r2SCAN+U predicts that Ti₂O₂F₃ (Cc, no. 9) has an elastic modulus c46 of -14.3 GPa.